DFT results

r²SCAN+rVV10 gives F-43m SiC(100) on P-421m AgYTe2(001) a shortest distance across of 2.15 Å.